Calculations on La3Si2 (P4/mbm) with DFT-r2SCAN yield a bulk modulus of 58 GPa.

With r²SCAN+SOC, we obtain for InAlO3 (R-3) a valence spin splitting of 0.00 meV, a valence spin splitting coefficient α of 0.00 eV Å, a conduction spin splitting of 0.00 meV and a conduction spin splitting coefficient α of 0.00 eV Å.